CeCaTlBr6 (P-31c)
functional: r2SCAN+U
magnetic moment: 0.11 μ_B/atom

IrHfBa2O6 (Fm-3m)
functional: DFT-r2SCAN
magnetic moment: 0.10 μ_B/atom

EuLiCs2Br6 (Fm-3m)
functional: r2SCAN+rVV10
magnetic moment: 0.00 μ_B/atom

AgTi2Hf (P4/mmm)
functional: DFT-r2SCAN
magnetic moment: 0.00 μ_B/atom